Calculations on trigonal Pd4Cu3Al2 (P-3m1, no. 164) with BEEF-vdW (remark: doubtful: it includes the strain energy of another functional's geometry) yield an energy of formation of -0.50 eV per atom.

With DFT (r2SCAN), we obtain for orthorhombic Y2MnC2 (Pnma, no. 62) a nearest neighbours (Mn–C) of 1.79 Å and a nearest neighbours (Y–C) of 2.44 Å.

Calculations on tetragonal Sc6AlSn (P4/mmm, no. 123) with DFT (r2SCAN) yield a sizes of spin moments (with spin-orbit coupling, Sc) of 0.53 μB and a net spin moment (with spin-orbit coupling) of 4.39 μB per formula unit.

Calculations on orthorhombic Mg14ZnFeO16 (Pmmm, no. 47) with r2SCAN+U yield an energy above hull of 10 meV/atom and a density of 3.96 g/cm³.

With DFT (r2SCAN), we obtain for Sr4Al6O12Te (I-43m) a strongest Raman line of 73 cm-1, a strongest Raman line percent of area of 55, a strongest Raman line efficiency of 160 ×10⁻⁹ per cm per sr, a total Raman efficiency of 290 ×10⁻⁹ per cm per sr and a mean electronic permittivity of 2.92.

With WC, we obtain for the (10-10) surface plane of trigonal Pb5SnS4Se2 (P-3m1, no. 164) (10.9-Å-thick slab) a surface electron affinity of 3.91 eV.

Calculations on hexagonal Re7B3 (P63mc, no. 186) with DFT (r2SCAN) yield an interband ε2 (0.5 eV) of 85, an interband ε2 (0.75 eV) of 87, an interband ε2 (1 eV) of 62, an interband ε2 (1.25 eV) of 42, an interband ε2 (1.5 eV) of 42 and an interband ε2 (2 eV) of 30.

With r2SCAN+rVV10, we obtain for monoclinic NbOICl2 (C2, no. 5) an electron mass (at 20° from the normal to the ab plane) of 4.0 m_e, an electron mass (along b) of 9.4 m_e and an electron mass (at 20° from a) of 13 m_e.

With r2SCAN with HSE06 band edges, we obtain for the F_{O} defect in monoclinic DyMoO4Cl (C2/m, no. 12) (Wyckoff site 8j, x = 0.2, y = 0.31, z = 0.15, optimal growth conditions for forming the defect) a formation energy with Fermi level at valence band top (charge +1) of -1.10 eV and a formation energy with Fermi level at valence band top (charge 0) of 1.58 eV.

Calculations on F on O's site in AuSeO3 (P-1) (site 2i at 0.39 0.06 0.82) with r2SCAN+rVV10 with HSE06 band edges yield a transition level above valence band (+1/0) of 1.17 eV, a transition level below conduction band (+1/0) of 1.11 eV, a transition level above valence band (0/-1) of 1.58 eV and a transition level below conduction band (0/-1) of 0.70 eV.

With DFT (r2SCAN), we obtain for rocksalt ZrN a spread of the superconducting gap over the Fermi surface in r2SCAN, with any correction for spin-orbit coupling of 46 %, a London penetration depth without defects in r2SCAN, with any correction for spin-orbit coupling of 30 nm, a coherence length without defects in r2SCAN, with any correction for spin-orbit coupling of 56 nm, a product of λ and the phonons' mean square energy in r2SCAN, with any correction for spin-orbit coupling of 1221 meV², a logarithmic mean energy of the phonons that couple in r2SCAN, with any correction for spin-orbit coupling of 29.4 meV and a thermodynamic critical field at 0 K of 149 mT.

With r2SCAN+U shifted to the HSE06 gap, we obtain for NiPaF6 (Fm-3m) an onset of direct absorption at 10 per μm of 6.04 eV, a direct absorption at 589 nm of 0.00 per μm and an efficiency of an ideal solar cell 0.5 μm thick by direct absorption of 0.0 %.